DFT results

Calculations on monoclinic Bi$_2$CuInO$_6$ (space group C2/m, monoclinic) with PET-MAD, harmonic, on a structure that the potential relaxed and DFT didn't yield an upper-to-lower edge frequency ratio of the lowest phonon band gap (machine-learning potential, 1 if no gap) of 1.14, a zero-point vibrational energy (ZPVE) from a machine-learning interatomic potential of 49.5 meV atom⁻¹ and a S$_{vib}$ (298 K, MLIP) of 266 J/(mol K).